{"compound": "Bi3Na4", "space_group": "#71", "method": "DFT (r2SCAN)", "minimum plasma energy over polarizations [eV]": 2.78, "ratio of the second-largest to the largest principal plasma energy": 0.39, "flat-surface absorptance averaged over the solar spectrum [%]": 40, "plasmonic FOM (−Re ε/Im ε) at 633 nm": 0.10, "reflectivity at 633 nm [%]": 57}
{"compound": "HgInO2", "space_group": "R-3m", "method": "DFT (r2SCAN)", "minimum plasma energy over polarizations [eV]": 2.39, "ratio of the second-largest to the largest principal plasma energy": 1, "flat-surface absorptance averaged over the solar spectrum [%]": 70, "visible light transmittance of a film 10 nm thick [%]": 73, "plasmonic FOM (−Re ε/Im ε) at 633 nm": 0.00, "reflectivity at 633 nm [%]": 17}